{"compound": "Ni9PdSn2", "space_group": "P4/mmm", "method": "PBEsol+DMFT", "linear specific heat coefficient γ [mJ/(mol K²)]": 67.07}
{"compound": "SrFeRhP2", "space_group": "I-4m2", "method": "PBEsol+DMFT", "linear specific heat coefficient γ [mJ/(mol K²)]": 6.130}
{"compound": "N4Ta2TiW", "space_group": "P3m1", "method": "PBEsol+DMFT", "linear specific heat coefficient γ [mJ/(mol K²)]": 4.568}
{"compound": "TeTi", "space_group": "I4_1md", "system": "on the lattice of HfTe", "method": "PBEsol+DMFT", "linear specific heat coefficient γ [mJ/(mol K²)]": 1.212}
{"compound": "B2PtRh", "space_group": "I-4m2", "method": "PBEsol+DMFT", "linear specific heat coefficient γ [mJ/(mol K²)]": 5.316}
{"compound": "RuTa2", "space_group": "P4/mmm", "method": "PBEsol+DMFT", "linear specific heat coefficient γ [mJ/(mol K²)]": 5.949}
{"compound": "Co5NbTi4", "space_group": "P4/mmm", "system": "at 8 GPa", "method": "PBEsol+DMFT", "linear specific heat coefficient γ [mJ/(mol K²)]": 45.00}
{"compound": "Co2CuIn2", "space_group": "I4/mmm", "system": "+1.2% uniaxial strain along [100]", "method": "PBEsol+DMFT", "linear specific heat coefficient γ [mJ/(mol K²)]": 88.10}
{"compound": "InO2Ti4Zn", "space_group": "P-6m2", "system": "-2.4% biaxial strain in the (10-10) plane", "method": "PBEsol+DMFT", "linear specific heat coefficient γ [mJ/(mol K²)]": 18.904}
{"compound": "BaO9V4", "space_group": "Pmmn", "method": "PBEsol+DMFT", "linear specific heat coefficient γ [mJ/(mol K²)]": 101.19}
{"compound": "Co2ErZr", "space_group": "Amm2", "method": "PBEsol+DMFT", "linear specific heat coefficient γ [mJ/(mol K²)]": 8.712}
{"compound": "AlCo5", "space_group": "P-62m", "system": "+2% biaxial strain in the (0001) plane, other dimensions held", "method": "PBEsol+DMFT", "linear specific heat coefficient γ [mJ/(mol K²)]": 67.62}
{"compound": "AgCo4", "space_group": "I4/m", "system": "on the lattice of RhCo4", "method": "PBEsol+DMFT", "linear specific heat coefficient γ [mJ/(mol K²)]": 81.85}
{"compound": "ClNiO3Sr2", "space_group": "P4/nmm", "method": "PBEsol+DMFT", "linear specific heat coefficient γ [mJ/(mol K²)]": 35.245}
{"compound": "MoSi2", "space_group": "Cmcm", "method": "PBEsol+DMFT", "linear specific heat coefficient γ [mJ/(mol K²)]": 2.841, "expt.": "MoSi2 (I4/mmm): Sommerfeld coefficient = 0.57 mJ/(mol K²) (low-temperature specific heat)"}
{"compound": "NiPd8Pt", "space_group": "Cmmm", "method": "PBEsol+DMFT", "linear specific heat coefficient γ [mJ/(mol K²)]": 62.18}
{"compound": "AlCoGe", "space_group": "P4/nmm", "method": "PBEsol+DMFT", "linear specific heat coefficient γ [mJ/(mol K²)]": 5.250}
{"compound": "OTi6", "space_group": "P-31m", "method": "PBEsol+DMFT", "linear specific heat coefficient γ [mJ/(mol K²)]": 13.573}
{"compound": "MoN6Sc5", "space_group": "C2/m", "method": "PBEsol+DMFT", "linear specific heat coefficient γ [mJ/(mol K²)]": 24.95}
{"compound": "CaFeIrGe2", "space_group": "I-4m2", "system": "+1.5% biaxial strain in the (100) plane, other dimensions held", "method": "PBEsol+DMFT", "linear specific heat coefficient γ [mJ/(mol K²)]": 28.125}
{"compound": "D022 Al3V", "space_group": "I4/mmm", "system": "+2% biaxial strain in the (110) plane, other dimensions held", "method": "PBEsol+DMFT", "linear specific heat coefficient γ [mJ/(mol K²)]": 3.328}
{"compound": "Ni8AgAu3", "space_group": "P-6m2", "method": "PBEsol+DMFT", "linear specific heat coefficient γ [mJ/(mol K²)]": 170.2}
{"compound": "CaCoS2", "space_group": "Pmmn", "method": "PBEsol+DMFT", "linear specific heat coefficient γ [mJ/(mol K²)]": 7.500}
{"compound": "In2MoNi12V", "space_group": "I4/mmm", "method": "PBEsol+DMFT", "linear specific heat coefficient γ [mJ/(mol K²)]": 33.82}